DFT results

formula  space group  system  functional  mean surface energy γ [J/m2]  mean direction-averaged surface stress (tensile positive) [N/m]
CuMg$_4$O$_5$(001) surface  I4/mmm, no. 139  top layer CuO, then MgO and, on the other side, top layer MgO, then MgO, MgO and MgO  r2SCAN  1.04  5.8